Ru2BaGe2 (Fddd, No. 70) / r2SCAN+SOC (remark: The undoped crystal's own electrons and holes change the coefficient by 10 μV/K or more up to 10²¹ per cm³ at 300 K, up to 10²¹ at 600 K and up to 10²¹ at 900 K, and the second set's often at heavier doping and lower temperature too. Those values hang on the overlap, and on giving electrons and holes the same relaxation time. HSE06 gives these bands no gap) / intrinsic carrier concentration at 300 K: 5e+20 cm⁻³ / intrinsic carrier concentration at 600 K: 6.2e+20 cm⁻³ / intrinsic carrier concentration at 900 K: 8e+20 cm⁻³
Ca4AsNSe (I4mm, No. 107) / HSE06+SOC / intrinsic carrier concentration at 900 K: 8.4e+14 cm⁻³
Zn7P10 (Fdd2, No. 43) / r2SCAN+SOC / intrinsic carrier concentration at 900 K: 7e+15 cm⁻³
ScY5N6 (C2/m, No. 12) / HSE06+SOC / intrinsic carrier concentration at 600 K: 2.2e+15 cm⁻³ / intrinsic carrier concentration at 900 K: 1.3e+17 cm⁻³
CdBaGe (P63/mmc, No. 194) / HSE06+SOC / intrinsic carrier concentration at 300 K: 5.5e+19 cm⁻³ / intrinsic carrier concentration at 600 K: 7.8e+19 cm⁻³ / intrinsic carrier concentration at 900 K: 1.1e+20 cm⁻³
In2CaP2 (R-3m, No. 166) / r2SCAN+SOC (remark: The undoped crystal's own electrons and holes change the coefficient by 10 μV/K or more up to 10¹⁸ per cm³ at 900 K, and the second set's often at heavier doping and lower temperature too. Those values hang on the gap, and on giving electrons and holes the same relaxation time. r2SCAN usually makes a gap too narrow. HSE06 gives these bands a gap of 1.12 eV) / intrinsic carrier concentration at 600 K: 8.2e+15 cm⁻³ / intrinsic carrier concentration at 900 K: 2.6e+17 cm⁻³
KBa4Sb3O (I4/mcm) / HSE06+SOC / intrinsic carrier concentration at 900 K: 3.7e+16 cm⁻³
CuIn3P2Te2 (P-4m2) / HSE06+SOC / intrinsic carrier concentration at 600 K: 1e+16 cm⁻³ / intrinsic carrier concentration at 900 K: 2.2e+17 cm⁻³
Ir5Mg2SiB2 (P4/mbm, No. 127) / HSE06+SOC / intrinsic carrier concentration at 300 K: 4.3e+21 cm⁻³ / intrinsic carrier concentration at 600 K: 4.3e+21 cm⁻³ / intrinsic carrier concentration at 900 K: 4.4e+21 cm⁻³
CdHg3S4 (I-42m, No. 121) / HSE06+SOC / intrinsic carrier concentration at 600 K: 6.4e+15 cm⁻³ / intrinsic carrier concentration at 900 K: 1.8e+17 cm⁻³
Sn2CdBeAs4 (I-4, No. 82) / r2SCAN+SOC (remark: The undoped crystal's own electrons and holes change the coefficient by 10 μV/K or more up to 10¹⁸ per cm³ at 600 K and up to 10¹⁹ at 900 K, and the second set's often at heavier doping and lower temperature too. Those values, of which some even have their sign reversed, hang on the gap, and on giving electrons and holes the same relaxation time. r2SCAN usually makes a gap too narrow. HSE06 gives these bands a gap of 0.77 eV) / intrinsic carrier concentration at 300 K: 4.1e+14 cm⁻³ / intrinsic carrier concentration at 600 K: 1.2e+17 cm⁻³ / intrinsic carrier concentration at 900 K: 1.5e+18 cm⁻³
Al5C3N (P63mc, No. 186) / HSE06+SOC / intrinsic carrier concentration at 900 K: 8.7e+15 cm⁻³
Bi2Ba3O6 (I4/mmm, No. 139) / r2SCAN+SOC (remark: The undoped crystal's own electrons and holes change the coefficient by 10 μV/K or more up to 10¹⁸ per cm³ at 600 K and up to 10¹⁹ at 900 K, and the second set's often at heavier doping and lower temperature too. Those values hang on the gap, and on giving electrons and holes the same relaxation time. r2SCAN usually makes a gap too narrow. HSE06 gives these bands a gap of 1.00 eV) / intrinsic carrier concentration at 600 K: 2e+17 cm⁻³ / intrinsic carrier concentration at 900 K: 2.7e+18 cm⁻³
beta-mercury sulfide (F-43m, No. 216) / HSE06+SOC / intrinsic carrier concentration at 300 K: 2.7e+15 cm⁻³ / intrinsic carrier concentration at 600 K: 3e+17 cm⁻³ / intrinsic carrier concentration at 900 K: 1.9e+18 cm⁻³
Y2Ti2O5Se2 (I4/mmm) / r2SCAN+SOC (remark: The undoped crystal's own electrons and holes change the coefficient by 10 μV/K or more up to 10¹⁹ per cm³ at 600 K and up to 10²⁰ at 900 K, and the second set's often at heavier doping and lower temperature too. Those values, of which some even have their sign reversed, hang on the gap, and on giving electrons and holes the same relaxation time. r2SCAN usually makes a gap too narrow. HSE06 gives these bands a gap of 1.13 eV) / intrinsic carrier concentration at 300 K: 1.6e+16 cm⁻³ / intrinsic carrier concentration at 600 K: 2.3e+18 cm⁻³ / intrinsic carrier concentration at 900 K: 1.7e+19 cm⁻³
HfInCuS4 (Imma, No. 74) / r2SCAN+SOC (remark: The undoped crystal's own electrons and holes change the coefficient by 10 μV/K or more up to 10¹⁸ per cm³ at 600 K and up to 10¹⁹ at 900 K, and the second set's often at heavier doping and lower temperature too. Those values, of which some even have their sign reversed, hang on the gap, and on giving electrons and holes the same relaxation time. r2SCAN usually makes a gap too narrow. HSE06 gives these bands a gap of 1.29 eV) / intrinsic carrier concentration at 300 K: 3.8e+14 cm⁻³ / intrinsic carrier concentration at 600 K: 3.2e+17 cm⁻³ / intrinsic carrier concentration at 900 K: 4.4e+18 cm⁻³
Ni4TiZr2Sb4 (I-42m, No. 121) / HSE06+SOC / intrinsic carrier concentration at 600 K: 1.5e+17 cm⁻³ / intrinsic carrier concentration at 900 K: 2.8e+18 cm⁻³
6H-ZnSe (P63mc) / r2SCAN+SOC / intrinsic carrier concentration at 900 K: 3.7e+14 cm⁻³